formula  symmetry  theory  result
Rb2MnSe2  Ibam  HSE06  ε∞ 3.79; optical refractive index 1.95; birefringence δ 0.155; reflectance in the transparent region below the gap 0.103; αe 18.5 Å³ per formula unit
AgGa5S8  P-4  HSE06  ε∞ 5.61; wavenumber of the lowest optical phonon at the Γ point 57 cm⁻¹; highest phonon frequency at Γ with the non-analytical term correction 417 cm⁻¹
AgCoS2  R-3m  HSE06  ε∞ 9.51; optical refractive index 3.08; birefringence δ 0.189; reflectance in the transparent region below the gap 0.260; αe 12.1 Å³ per formula unit
CdP2O6  C2/c  HSE06  ε∞ 2.52; optical refractive index 1.59; birefringence δ 0.019; reflectance in the transparent region below the gap 0.052; αe 9.85 Å³ per formula unit